Computed values

- trigonal Mg₃Sb₂ (trimagnesium diantimonide) in #164: r²SCAN+D4 volume of the conventional unit cell (5 atoms) 129.3 Å³
- cubic TaNbMoMn in #216: DFT (PBEsol) volume of the conventional unit cell (Z = 4) 242.4 Å³
- tetragonal Mg₂Y₂Ag₃Au in #107: r2SCAN meta-GGA volume of the conventional unit cell 334.2 Å³, number of atoms in the cell 16
- triclinic SnGeSi₂O₈ in #1: rigid-ion Morse (force field) volume of the conventional unit cell (12 atoms) 215.6 Å³, volume per atom 17.97 Å³
- rhombohedral WSiC₂ in #160: DFT (PBEsol) volume of the conventional unit cell (hexagonal axes, Z = 3) 138.1 Å³
- CaMg3H8 in Immm: MACE-MPA-0 (machine-learned potential) volume of the conventional unit cell (24 atoms) 270.8 Å³
- LaRhGe in Pnma: r2SCAN meta-GGA volume of the conventional unit cell (Z = 4) 245.2 Å³
- tetragonal Mg₄ZrAg₅ in #123: r2SCAN meta-GGA volume of the conventional unit cell (10 atoms) 183.0 Å³
- monoclinic Zn₂₁NiIn₂Te₂₄ in #6: r2SCAN meta-GGA volume of the conventional unit cell 1388 Å³, number of atoms in the cell 48
- tetragonal Rb₂CdTiO₄ in #82: r2SCAN meta-GGA volume of the conventional unit cell 297.4 Å³, number of atoms in the cell 16
- monoclinic La₂CrO₆ in #15: r2SCAN meta-GGA volume of the conventional unit cell (Z = 4) 513.0 Å³
- Ti3Re3GeSi2 in P-62m: r2SCAN meta-GGA volume of the conventional unit cell 131.4 Å³, number of formula units Z 1